TPSS predicts that V_Si^{0} (next to 1 Mo, 5 Si and 4 W) in W3MoGe2Si6 (space group Pm, monoclinic) (24-atom cell, μ_i = μ_i(pure element)) (remark: doubtful: it includes the strain energy of another functional's geometry) has an energy of formation of 3.24 eV.

r²SCAN predicts that V_Y^{0} in YNi2B2C (space group I4/mmm, tetragonal) (yttrium-rich environment) has an energy of formation of 4.64 eV.

HSE06 predicts that Cu_Ge^{0} (site 3 of 3) in Ca2AuCu3Ge4 (space group P-4m2, tetragonal) (30-atom cell, μ_i = μ_i(pure element)) (remark: doubtful: it includes the strain energy of another functional's geometry) has an energy of formation of 1.04 eV.

PET-OMat-S (machine-learned potential) gives Ti_Zr^{0} in ZrTiSn (space group P31m, trigonal) (27-atom cell, μ_i = μ_i(pure element)) an energy of formation of 0.60 eV.

r2SCAN+rVV10 gives a neutral Te vacancy in Pb4Bi2Te7 (space group R-3m) (Te-rich) an energy of formation of 1.94 eV.

r2SCAN+D3(BJ)-ATM predicts that V_Y^{0} in Y4PdGa12 (space group Im-3m, cubic) (34-atom cell, μ_i = μ_i(pure element)) (remark: doubtful) has an energy of formation of 3.62 eV.

r2SCAN+rVV10 predicts that V_As^{0} in As2Se2S (space group C2/m, monoclinic) (As-rich chemical potentials, position 4i, (x, y, z) = (0.11, 0, 0.42)) (remark: ends as Se on As's site beside a vacancy of Se) has an energy of formation of 1.43 eV.

MACE-MPA-0 (machine-learned potential) predicts that Li_i^{0} in Ge3As2P (space group C2/m, monoclinic) (36-atom cell, μ_i = μ_i(pure element)) (remark: doubtful: it includes the strain energy of another functional's geometry) has an energy of formation of -0.88 eV.

PET-OMat-S (machine-learned potential) predicts that V_Na^{0} in NaAlSi (space group P4/nmm, tetragonal) (24-atom cell, μ_i = μ_i(pure element)) has an energy of formation of 1.03 eV.

HSE06 predicts that V_P^{0} (site 1 of 2) in Rb2P3 (space group Fmmm, orthorhombic) (supercell size: 30 atoms, chemical potential limit: P-rich) (remark: doubtful: it includes the strain energy of another functional's geometry) has an energy of formation of 1.22 eV.

PBEsol gives V_Pt^{0} in MgCu2-type YbPt2 (supercell size: 24 atoms, chemical potential limit: Yb-rich) an energy of formation of 0.85 eV.

HSE06 gives a neutral Cu vacancy (site 3 of 3) in Ti4Cu3Al (space group P4mm) (32-atom cell, from the pure elements) (remark: doubtful: it includes the strain energy of another functional's geometry) an energy of formation of 1.27 eV.

SG4 predicts that a neutral B interstitial in Ag7Cu (space group P4/mmm) (32-atom cell, Cu-rich) (remark: doubtful: it includes the strain energy of another functional's geometry) has an energy of formation of 1.24 eV.

OFR2 gives V_Pt^{0} (site 3 of 4) in Mg2RuPt9 (space group P4/mmm, tetragonal) (24-atom cell, μ_i = μ_i(pure element)) (remark: doubtful: it includes the strain energy of another functional's geometry) an energy of formation of 1.75 eV.

r²SCAN gives V_S^{0} in Ga2S3 (space group Imm2, orthorhombic) (Wyckoff position 2a at (0, 0, 0.24), S-rich limit) an energy of formation of 1.63 eV.

MACE-MPA-0 (machine-learned potential) predicts that V_Pt^{0} in CoPtNiSi3 (space group R3m, rhombohedral) (24-atom cell, μ_i = μ_i(pure element)) has an energy of formation of 1.79 eV.